Computed values

Formula & Symmetry & Theory & Result \\
\hline
rhombohedral Zr$_{4}$TaC$_{3}$N$_{2}$ & R$\bar{3}$m & r2SCAN & conventional cell volume (hexagonal axes) 367.9 Å³; number of atoms in the cell 30; volume per atom 12.26 Å³ \\
monoclinic FePd$_{8}$Ag$_{2}$ intermetallic & C2/m & r2SCAN & unit cell volume 332.9 Å³; number of formula units Z 2 \\
Bi3AsO6 & C2/m & r2SCAN & unit cell volume (Z = 4) 656.4 Å³ \\
orthorhombic WNiPd intermetallic & Pmmn & r2SCAN & cell volume V (Z = 2) 81.24 Å³ \\
tetragonal BeZnSi$_{2}$P$_{4}$ & I$\bar{4}$ & r2SCAN+rVV10 & volume of the unit cell 282.7 Å³; number of atoms in the cell 16; volume per atom 17.67 Å³ \\
tetragonal KCdCl$_{2}$Br & P4/mmm & r2SCAN & cell volume V 148.1 Å³; number of atoms in the cell 5; volume per atom 29.62 Å³ \\
Ni8CuAu3 & P-6m2 & optPBE-vdW & unit cell volume 159.0 Å³; number of atoms in the cell 12 \\
cubic La$_{3}$GaO (lanthanum gallium oxide) & Pm$\bar{3}$m & sX-LDA & unit cell volume 122.1 Å³; number of formula units Z 1 \\